DFT results

Cd1 Mg23 Sr6 [#225] / DFT-r2SCAN / volume of the unit cell (120 atoms) 3373 Å³
Ge3 Sn1 [#160] / optB86b-vdW / volume of the conventional unit cell (hexagonal axes) 643.4 Å³ / number of formula units Z 6
Au1 Ga4 Pd3 Y2 [#115] / DFT-r2SCAN / unit-cell volume (Z = 1) 186.2 Å³
AlB2-type CrB2 / DFT-PBEsol / volume of the unit cell (3 atoms) 22.07 Å³
N2 W1 [#187] / DFT-r2SCAN / unit cell volume (Z = 1) 28.56 Å³
Ag4 Sc5 Tl1 [#123] / r2SCAN+SOC / cell volume V (10 atoms) 204.8 Å³
Cu8Ge [I4/mmm] / DFT-r2SCAN / cell volume (18 atoms) 213.6 Å³ / volume per atom 11.87 Å³
Li1 N2 V1 [#122] / r2SCAN+rVV10 / volume of the conventional unit cell (Z = 4) 177.9 Å³
Rh1 V1 Zn1 [#129] / vdW-DF3-opt2 / volume of the conventional unit cell (Z = 2) 80.43 Å³
Cu2 Pb1 Sn3 [#224] / HISS / cell volume 274.7 Å³ / number of formula units Z 2 / volume per atom 22.89 Å³
C3 Hf2 W2 [#12] / MACE-MPA-0 (machine-learned potential) / unit cell volume 179.9 Å³ / number of atoms in the cell 14
Al4 In1 P5 [#160] / DFT-PBEsol / unit cell volume (hexagonal axes) 641.4 Å³ / number of formula units Z 3